| Formula | Symmetry | Method | Result |
|---|---|---|---|
| orthorhombic ErCoGe | No. 62 | DFT-r2SCAN | cell volume 206.4 Å³; number of atoms in the cell 12 |
| WC-type tantalum monoarsenide | - | r2SCAN+rVV10 | conventional cell volume (2 atoms) 34.40 Å³; volume per atom 17.20 Å³ |
| orthorhombic Sb₂S₃ (antimony(III) sulfide) | No. 34 | r2SCAN+rVV10 | unit-cell volume 520.2 Å³; number of atoms in the cell 20; volume per atom 26.01 Å³ |
| tetragonal HfMo₅ | No. 123 | rev-vdW-DF2 | unit cell volume 98.11 Å³; number of atoms in the cell 6 |
| FrS3 | P-1 | r2SCAN+rVV10 | volume of the conventional unit cell 503.0 Å³; number of atoms in the cell 16 |
| hexagonal TiNbS₄ | No. 187 | GFN1-xTB (tight binding) | cell volume (Z = 1) 98.52 Å³ |
| Ag8GeS6 | Pna21 | r2SCAN+D3 | unit cell volume 1173 Å³; number of formula units Z 4; volume per atom 19.55 Å³ |
| monoclinic HfZrGe₂O₈ | No. 8 | DFT-r2SCAN | unit cell volume 308.8 Å³; number of formula units Z 2 |
| tetragonal LiScO₂ (lithium scandium oxide) | No. 141 | DFT-r2SCAN | unit cell volume (Z = 4) 162.1 Å³; volume per atom 10.13 Å³ |
| cubic NbAu₂Zn | No. 225 | vdW-DF2 | unit cell volume 302.7 Å³; number of atoms in the cell 16 |
| tetragonal Hf₂Ni₂Pt | No. 127 | DFT-r2SCAN | conventional cell volume (10 atoms) 153.7 Å³; volume per atom 15.37 Å³ |
| BaRuIrAs2 | I-4m2 | DFT-r2SCAN | conventional cell volume (Z = 2) 215.8 Å³ |
| BeZn3STe3 | R3m | HISS | conventional cell volume (hexagonal axes, Z = 3) 590.9 Å³; volume per atom 24.62 Å³ |
| orthorhombic Li₄Ti₃O₈ | No. 22 | r2SCAN+U | unit cell volume (60 atoms) 565.2 Å³ |
| tetragonal ordered InP₀.₂As₀.₈ | No. 119 | PET-OMat-S (machine-learned potential) | cell volume 580.1 Å³; number of atoms in the cell 20 |
| trigonal HfSn₅C₆ | No. 157 | PET-MAD-S 1.6 (machine-learned potential) | cell volume V (Z = 1) 192.7 Å³ |
| AlBiSe | P21/m | r2SCAN+rVV10 | conventional cell volume 179.4 Å³; number of atoms in the cell 6 |
| trigonal Ga₅AlSb₆ | No. 156 | DFT-r2SCAN | cell volume (12 atoms) 347.5 Å³ |
| rhombohedral Fe₂Co | No. 155 | MEAM (force field) | unit cell volume (hexagonal axes) 207.8 Å³; number of atoms in the cell 18; volume per atom 11.54 Å³ |
| orthorhombic ScPtAl₄ | No. 63 | DFT-r2SCAN | volume of the conventional unit cell (24 atoms) 417.1 Å³ |
| AlFeO3 | R-3c | PET-OMat-S (machine-learned potential) | cell volume V (hexagonal axes) 315.6 Å³; number of formula units Z 6 |
| orthorhombic Ta₆W₅Ru | No. 71 | PET-OMat-S (machine-learned potential) | volume of the conventional unit cell 405.0 Å³; number of atoms in the cell 24 |
| BaHg2Sn2 | P63/mmc | DFT-r2SCAN | cell volume V (10 atoms) 326.5 Å³; volume per atom 32.65 Å³ |
| CaCu2P2 | P4/nmm | DFT-PBEsol | unit cell volume (10 atoms) 152.7 Å³ |
| TaNb3S8 | P-6m2 | r2SCAN+D3(BJ) | unit cell volume 234.3 Å³; number of formula units Z 1 |
| tetragonal Ag₂ZnSiO₄ | No. 82 | DFT-PBEsol | unit cell volume (16 atoms) 204.5 Å³ |
| trigonal Ce₂PuO₆ | No. 164 | DFT-r2SCAN | conventional cell volume 119.8 Å³; number of formula units Z 1 |
| TiNbCN | Pmm2 | DFT-PBEsol | volume of the unit cell 42.13 Å³; number of formula units Z 1 |
| rhombohedral NaScTe₂ | No. 166 | DFT-r2SCAN | unit cell volume (hexagonal axes) 347.3 Å³; number of atoms in the cell 12 |
| tetragonal HfZrTi₂Sb₂ | No. 107 | DFT-r2SCAN | unit cell volume 245.0 Å³; number of formula units Z 2 |
| monoclinic BaPtAuSb₂ | No. 11 | r2SCAN+rVV10 | cell volume 249.4 Å³; number of formula units Z 2; volume per atom 24.94 Å³ |
| trigonal KSnGaF₆ | No. 149 | DFT-r2SCAN | unit-cell volume 142.2 Å³; number of atoms in the cell 9 |